Formula  Symmetry  Functional  Result
Ce2RuZn4  P4/nmm  DFT-r2SCAN  V_zz(Ru) 21.4 ×10²¹ V/m²; η of the EFG at Ru 0.01; abs(C_Q) for Ru 239 MHz; highest Ru NQR frequency 71.6 MHz; V_zz(Zn) 3.92 ×10²¹ V/m²; η of the EFG at Zn 0.60
CaLaAgS3  Pnma  DFT-r2SCAN  V_zz(Ag) 1.09 ×10²¹ V/m²; η of the EFG at Ag 0.69; V_zz(Ca) 1.68 ×10²¹ V/m²; η of the EFG at Ca 0.55; abs(C_Q) for Ca 1.65 MHz; highest Ca NQR frequency 0.343 MHz
cubic palladium cadmium hydride (Pd3CdH)  No. 221  DFT-r2SCAN  V_zz(Pd) -3.07 ×10²¹ V/m²; η of the EFG at Pd 0.00; abs(C_Q) for Pd 49.0 MHz; highest Pd NQR frequency 14.7 MHz; V_zz(Cd) 0.00 ×10²¹ V/m²; V_zz(H) 0.00 ×10²¹ V/m²
MoIr2  Pnma  DFT-r2SCAN  V_zz(Mo) -2.34 ×10²¹ V/m²; η of the EFG at Mo 0.66; abs(C_Q) for Mo 1.25 MHz; highest Mo NQR frequency 0.349 MHz
orthorhombic intermetallic ZrVRu  No. 74  DFT-r2SCAN  V_zz(Zr) 3.25 ×10²¹ V/m²; η of the EFG at Zr 0.36; abs(C_Q) for Zr 13.8 MHz; highest Zr NQR frequency 4.06 MHz; V_zz(V) 1.69 ×10²¹ V/m²; η of the EFG at V 0.42
La4AgGaO  Cmcm  DFT-r2SCAN  V_zz(O) 3.52 ×10²¹ V/m²; η of the EFG at O 0.00; abs(C_Q) for O 2.18 MHz; highest O NQR frequency 0.654 MHz
orthorhombic sodium strontium chloride (Na4SrCl6)  No. 63  DFT-r2SCAN  V_zz(Sr) 4.08 ×10²¹ V/m²; η of the EFG at Sr 0.91; abs(C_Q) for Sr 30.1 MHz; highest Sr NQR frequency 4.66 MHz
La2Pt4Al3Si  P-4m2  DFT-r2SCAN  V_zz(La) 5.64 ×10²¹ V/m²; η of the EFG at La 0.23; abs(C_Q) for La 28.1 MHz; highest La NQR frequency 5.99 MHz; V_zz(Si) -1.30 ×10²¹ V/m²; η of the EFG at Si 0.00
rhombohedral intermetallic BaZnGa2  No. 166  DFT-r2SCAN  V_zz(Ba) -2.40 ×10²¹ V/m²; η of the EFG at Ba 0.00; abs(C_Q) for Ba 13.7 MHz; highest Ba NQR frequency 6.85 MHz; V_zz(Zn) 4.25 ×10²¹ V/m²; η of the EFG at Zn 0.00
orthorhombic Cu2C3N3H3I2  No. 36  DFT-r2SCAN  V_zz(Cu) -3.81 ×10²¹ V/m²; η of the EFG at Cu 0.83; abs(C_Q) for Cu 20.3 MHz; highest Cu NQR frequency 11.2 MHz; V_zz(I) -17.9 ×10²¹ V/m²; η of the EFG at I 0.05
monoclinic potassium hafnium fluoride (K5Hf2F13)  No. 12  DFT-r2SCAN  V_zz(Hf) -11.5 ×10²¹ V/m²; η of the EFG at Hf 1; abs(C_Q) for Hf 940 MHz; highest Hf NQR frequency 180 MHz
orthorhombic intermetallic ScPdAl  No. 62  DFT-r2SCAN  V_zz(Sc) 2.01 ×10²¹ V/m²; η of the EFG at Sc 0.29; abs(C_Q) for Sc 10.7 MHz; highest Sc NQR frequency 2.27 MHz; V_zz(Pd) 12.9 ×10²¹ V/m²; η of the EFG at Pd 0.65
La2Ag3InAl4  P-4m2  DFT-r2SCAN  V_zz(La) 6.78 ×10²¹ V/m²; η of the EFG at La 0.46; abs(C_Q) for La 33.8 MHz; highest La NQR frequency 7.08 MHz; V_zz(In) -9.40 ×10²¹ V/m²; η of the EFG at In 0.00
trigonal rubidium thallium iridium fluoride (RbTlIrF6)  No. 163  DFT-r2SCAN  V_zz(Rb) 1.86 ×10²¹ V/m²; η of the EFG at Rb 0.02; abs(C_Q) for Rb 6.00 MHz; highest Rb NQR frequency 3.00 MHz; η of the EFG at Tl 0.54
tetragonal intermetallic TaCoGa5  No. 123  DFT-r2SCAN  V_zz(Ta) -12.0 ×10²¹ V/m²; η of the EFG at Ta 0.00; abs(C_Q) for Ta 918 MHz; highest Ta NQR frequency 197 MHz; V_zz(Co) 1.15 ×10²¹ V/m²; η of the EFG at Co 0.00
trigonal RbNiIO6  No. 149  DFT-r2SCAN  V_zz(O) -14.1 ×10²¹ V/m²; η of the EFG at O 0.72; abs(C_Q) for O 8.72 MHz; highest O NQR frequency 2.42 MHz
orthorhombic PuAsOSe2  No. 49  DFT-r2SCAN  V_zz(As) 9.14 ×10²¹ V/m²; η of the EFG at As 0.32; abs(C_Q) for As 68.7 MHz; highest As NQR frequency 34.9 MHz
Sc3ZrNi2  Pmc21  DFT-r2SCAN  V_zz(Zr) 2.78 ×10²¹ V/m²; η of the EFG at Zr 1; abs(C_Q) for Zr 11.8 MHz; highest Zr NQR frequency 3.14 MHz
monoclinic PbSe6Br2  No. 12  r²SCAN+rVV10  V_zz(Pb) 2.83 ×10²¹ V/m²; η of the EFG at Pb 0.67; V_zz(Br) -9.54 ×10²¹ V/m²; η of the EFG at Br 0.13; abs(C_Q) for Br 71.2 MHz; highest Br NQR frequency 35.7 MHz
orthorhombic thallium strontium copper chloride (Tl2SrCuCl5)  No. 36  r²SCAN+rVV10  V_zz(Sr) 2.85 ×10²¹ V/m²; η of the EFG at Sr 0.39; abs(C_Q) for Sr 21.0 MHz; highest Sr NQR frequency 3.46 MHz; V_zz(Cu) 2.37 ×10²¹ V/m²; η of the EFG at Cu 0.56
Chevrel phase CaMo6Se8  -  DFT-r2SCAN  V_zz(Ca) -3.09 ×10²¹ V/m²; η of the EFG at Ca 0.00; abs(C_Q) for Ca 3.05 MHz; highest Ca NQR frequency 0.653 MHz; V_zz(Mo) -2.98 ×10²¹ V/m²; η of the EFG at Mo 0.73
RbBiBe2Cl8  R-3  r²SCAN+rVV10  V_zz(Rb) 1.96 ×10²¹ V/m²; η of the EFG at Rb 0.00; abs(C_Q) for Rb 6.31 MHz; highest Rb NQR frequency 3.16 MHz; V_zz(Bi) -1.03 ×10²¹ V/m²; η of the EFG at Bi 0.00
orthorhombic intermetallic CaLaZn4  No. 71  DFT-r2SCAN  V_zz(Ca) -1.28 ×10²¹ V/m²; η of the EFG at Ca 0.83; abs(C_Q) for Ca 1.26 MHz; highest Ca NQR frequency 0.250 MHz; V_zz(La) 7.39 ×10²¹ V/m²; η of the EFG at La 0.25
orthorhombic intermetallic Sc12Co5Zn  No. 71  DFT-r2SCAN  V_zz(Zn) 3.61 ×10²¹ V/m²; η of the EFG at Zn 0.39; abs(C_Q) for Zn 10.6 MHz; highest Zn NQR frequency 3.10 MHz